DFT results

Compound; Symmetry; Method; Lowest optical phonon frequency at Γ (imaginary shown as negative) [cm⁻¹]
CaY3Pt4Zn2 intermetallic; No. 5; r²SCAN; 74.49